Compound, Symmetry, Functional, Result
trigonal Bi2Sn2Se5, P-3m1, HSE06+D3, unit cell volume (Z = 1) 240.2 Å³
cubic Eu2CoGa6, Fm-3m, GGA-PBE, unit cell volume 685.1 Å³; number of formula units Z 4
orthorhombic AgInSn, Amm2, r²SCAN, unit cell volume 138.4 Å³; number of atoms in the cell 6; volume per atom 23.07 Å³
Rb3NbTe2Se2, Fmm2, r²SCAN+rVV10, unit cell volume 1244 Å³; number of formula units Z 4
tetragonal SnGeTe2, P4/mmm, GGA-PBEsol, unit cell volume 114.1 Å³; number of formula units Z 1
Si, Ia-3, GGA-PBEsol, unit cell volume (16 atoms) 288.4 Å³; volume per atom 18.03 Å³
tetragonal GeSiO4, P-421m, LDA, unit cell volume (12 atoms) 100.2 Å³; volume per atom 8.349 Å³
rhombohedral ZrTiPd2Si2, R3m, OFR2, unit cell volume (hexagonal axes) 314.0 Å³; number of formula units Z 3
rhombohedral K4La3PuS8, R-3m, r²SCAN+rVV10, unit cell volume (hexagonal axes) 1354 Å³; number of atoms in the cell 48
Cu2GaBTeSe3, P1, PET-MAD-S 1.6 (machine-learned potential), unit cell volume (Z = 1) 164.4 Å³; volume per atom 20.56 Å³
tetragonal ZrGeSi2O8, I-4, GGA-PBEsol, unit cell volume 225.6 Å³; number of atoms in the cell 24
C15 ScIr2, Fd-3m, PBE0, unit cell volume 395.5 Å³; number of formula units Z 8